Computed values

Crystal	Symmetry	Method	Result
YNi3 on GaN(000-1)	-	r2SCAN	interfacial energy γ 1.02 J m-2
Sr2Ni4GeP3	P4mm, No. 99	r2SCAN	distance between the nearest nickel and phosphorus atoms 2.22 Å; distance between the nearest nickel and germanium atoms 2.33 Å; distance between the nearest strontium and phosphorus atoms 3.17 Å